Calculated properties

Within r2SCAN, Mg5S3SeTe (Imm2) (at p = 1 GPa) is found to have a d_max from Te to its first coordination shell of 2.720 Å and a volume change of -1.836 %.